DFT results

formula	functional	rate of change of the top mode's frequency with pressure [cm-1/GPa]	Grüneisen constant of the highest-frequency vibration	lowest Grüneisen parameter among modes from 50 cm-1 upward	bulk modulus B [GPa]
yuanjiangite (AuSn)	DFT-r2SCAN	3.9	2.20	1.9	85